{"compound": "Sr4Bi3", "space_group": "I-43d", "method": "PET-OMAD-S (machine-learned potential)", "cell volume V [Å³]": 1009, "number of atoms in the cell": 28, "volume per atom [Å³]": 36.05}